Computed values

At the PET-OMat-S (machine-learned potential) level, Al₃AsSb₂ (space group P3m1) shows a lowest optical phonon frequency at Γ (imaginary shown as negative) of 45.91 1/cm.
At the PET-OMat-S+D3(BJ) (machine-learned potential) level, BAlAs2 (space group Pmm2) (-1.5% biaxial strain in the (001) plane) shows a lowest optical phonon frequency at Γ (imaginary shown as negative) of 53.42 1/cm.
At the DFT (PBEsol) level, ordered K₀.₂₅Rb₀.₇₅SrBi (space group I4mm) (ε_biax = +2.4% in the (001) plane) shows a lowest optical phonon frequency at Γ (imaginary shown as negative) of 18.75 1/cm.
According to HISS, B2 FeSi ((001) plane strained biaxially by +3%, remaining dimensions unchanged) has a lowest optical phonon frequency at Γ (imaginary shown as negative) of 286.4 1/cm.
According to MACE-MPA-0 (machine-learned potential), BaRhZn₂ (space group R-3m) has a lowest optical phonon frequency at Γ (imaginary shown as negative) of 42.67 1/cm.
According to HSE06 hybrid DFT, CaAlGa₃O₇ (space group P1) has a lowest optical phonon frequency at Γ (imaginary shown as negative) of 91.35 1/cm.
According to PET-MAD-S 1.6 (machine-learned potential), Zn₇Al (space group Fm-3m) has a lowest optical phonon frequency at Γ (imaginary shown as negative) of 82.63 1/cm.
According to r2SCAN meta-GGA, tetragonal scheelite BiVO₄ (space group I4₁/a) (uniaxial strain ∥ [001]: -1%) has a lowest optical phonon frequency at Γ (imaginary shown as negative) of 58.81 1/cm, a direction-averaged optical dielectric constant of 6.495, a mean long-wavelength refractive index of 2.549 and a birefringence (n_e − n_o) of -0.198. In experiments on unstrained BiVO4 (phase not stated), the refractive index is 2.45 (at 670 nm, mean index).
At the DFT (PBEsol) level, SrZn2InSi (space group I4mm) shows a lowest optical phonon frequency at Γ (imaginary shown as negative) of 56.51 1/cm, an ab-plane electron-phonon resistivity at room temperature of 13.56 μΩ·cm, a phonon-limited resistivity along the c axis at room temperature of 39.61 μΩ·cm, a dimensionless electron–phonon coupling λ_el-ph of 0.290 and a mean free path of electrons at room temperature of 13.56 nm.
According to DFT-LDA, PbSnTe₂ (space group R3m) (uniaxial strain ∥ [1-100]: -2.4%) has a lowest optical phonon frequency at Γ (imaginary shown as negative) of 50.28 1/cm.
At the EAM (force field) level, MoCu2 (space group P6/mmm) shows a lowest optical phonon frequency at Γ (imaginary shown as negative) of -51.88 1/cm.
According to HSE06 hybrid DFT, Pb4MgSe2Te3 (space group R3m) has a lowest optical phonon frequency at Γ (imaginary shown as negative) of 30.28 1/cm.
At the r2SCAN meta-GGA level, ordered MoGe₀.₂₅Sn₀.₇₅ (space group P-6m2) shows a lowest optical phonon frequency at Γ (imaginary shown as negative) of 71.61 1/cm.
According to DFT (PBEsol), AsTe2 (space group C2/m) has a lowest optical phonon frequency at Γ (imaginary shown as negative) of 43.37 1/cm.
At the PET-OMat-S (machine-learned potential) level, Y3HfZn2Al6 (space group R3m) shows a lowest optical phonon frequency at Γ (imaginary shown as negative) of 88.79 1/cm.
According to EAM (force field), FeNiPt₂ (space group P-1) has a lowest optical phonon frequency at Γ (imaginary shown as negative) of 60.52 1/cm.
According to r2SCAN meta-GGA, MgScSn2 (space group P4/mmm) has a lowest optical phonon frequency at Γ (imaginary shown as negative) of 96.58 1/cm.
According to DFT-LDA, CaIrPtSi₂ (space group I-4m2) has a lowest optical phonon frequency at Γ (imaginary shown as negative) of 107.6 1/cm.
At the SOGGA level, PtPb₂ (space group Fm-3m) (same cell size and shape as PtIn₂) shows a lowest optical phonon frequency at Γ (imaginary shown as negative) of 132.9 1/cm.
At the DFT (PBEsol) level, TiV₂Co₆Sn₃ (space group Immm) (P = 16 GPa) shows a lowest optical phonon frequency at Γ (imaginary shown as negative) of 88.14 1/cm.
At the r2SCAN meta-GGA level, KAsF4 (space group C2) (+1.5% biaxial strain in the (001) plane) shows a lowest optical phonon frequency at Γ (imaginary shown as negative) of 88.13 1/cm, a direction-averaged optical dielectric constant of 2.122 and a mean long-wavelength refractive index of 1.457.
According to PET-MAD-S 1.6 (machine-learned potential), BaHf₂As₂ (space group I4/mmm) has a lowest optical phonon frequency at Γ (imaginary shown as negative) of 64.83 1/cm.
According to r2SCAN meta-GGA, HfZr2TiO8 (space group P-42m) (+1% biaxial strain in the (100) plane) has a lowest optical phonon frequency at Γ (imaginary shown as negative) of 107.1 1/cm, a direction-averaged optical dielectric constant of 5.239 and a mean long-wavelength refractive index of 2.289.
According to PET-MAD-S 1.6 (machine-learned potential), Cs₂NaCdF₆ (space group Fm-3m) (ε_biax = +1.2% in the (001) plane) has a lowest optical phonon frequency at Γ (imaginary shown as negative) of 61.37 1/cm.
According to DFT (PBEsol), ordered Cd₀.₇₅Hg₀.₂₅SbAs (space group R3m) has a lowest optical phonon frequency at Γ (imaginary shown as negative) of 30.18 1/cm.
According to PET-OMat-S (machine-learned potential), HfTi₅C₆ (space group P-3m1) has a lowest optical phonon frequency at Γ (imaginary shown as negative) of 95.29 1/cm.
According to SevenNet-0 (machine-learned potential), AlNbO₄ (space group F-43m) has a lowest optical phonon frequency at Γ (imaginary shown as negative) of 53.16 1/cm.
According to DFT (PBEsol), CaPbSe₂ (space group R-3m) has a lowest optical phonon frequency at Γ (imaginary shown as negative) of 64.89 1/cm.
According to DFT (PBEsol), KAgO₂ (space group C2/c) (ε_biax = +0.5% in the (001) plane) has a lowest optical phonon frequency at Γ (imaginary shown as negative) of 94.00 1/cm, a direction-averaged optical dielectric constant of 3.819 and a mean long-wavelength refractive index of 1.954.
According to DFT (PBEsol), NaLiCuPS₄ (space group I-4) (ε_biax = -1.6% in the (001) plane) has a lowest optical phonon frequency at Γ (imaginary shown as negative) of 62.86 1/cm, a direction-averaged optical dielectric constant of 5.723, a mean long-wavelength refractive index of 2.392 and a birefringence (n_e − n_o) of 0.040.
At the PET-MAD-S 1.6 (machine-learned potential) level, Mg₄ZrAg (space group P4/mmm) shows a lowest optical phonon frequency at Γ (imaginary shown as negative) of 69.75 1/cm.
At the r2SCAN meta-GGA level, Li2S (space group Pnma) (-0.5% biaxial strain in the (100) plane) shows a lowest optical phonon frequency at Γ (imaginary shown as negative) of 86.65 1/cm, a direction-averaged optical dielectric constant of 4.099 and a mean long-wavelength refractive index of 2.025.